| formula | symmetry | case | functional | ħω_p (Drude) [eV] |
|---|---|---|---|---|
| orthorhombic Na2PtP (sodium platinum phosphide) | #63 | - | r2SCAN+rVV10, from the optical spectrum | 2.84 |
| CrB-type scandium monosilicide | #63 | - | r2SCAN+rVV10, from the optical spectrum | 4.03 |
| tetragonal TlY2Te6 (thallium yttrium telluride) | #139 | wavelength: 633, thickness: 10 | r2SCAN, from the optical spectrum | 5.67 |
| cubic SrY3Te4 (strontium yttrium telluride) | #221 | - | r2SCAN, from the optical spectrum | 4.81 |
| Ti2WMo3Re4 | R-3m | - | r2SCAN, from the optical spectrum | 4.40 |
| cubic Lu4PtTe4 (lutetium platinum telluride) | #215 | - | r2SCAN+rVV10, from the optical spectrum | 3.69 |
| orthorhombic intermetallic CaIn2Sn2 | #65 | wavelength: 300, thickness: 10 | PBE, from the optical spectrum | 5.25 |
| PdTe5 | P4/mmm | wavelength: 532, thickness: 10 | PBEsol, from the optical spectrum | 7.99 |
| cubic Laves phase SrPd2 | Fd-3m | wavelength: 633, thickness: 10 | PBEsol, from the optical spectrum | 3.10 |
| orthorhombic intermetallic Mg2Tl | #62 | - | r2SCAN, from the optical spectrum | 6.30 |
| NaCa2As3 | Cmcm | - | r2SCAN+rVV10, from the optical spectrum | 5.41 |
| BaHf2Se4 | C2/m | - | r2SCAN+rVV10, from the optical spectrum | 3.67 |